Computed values

When Na₂(O₂)Cl (No. 12) is calculated with HSE, the largest magnitude of the magnetisation integrated over one O-centred atomic sphere is 0.31 μ_B.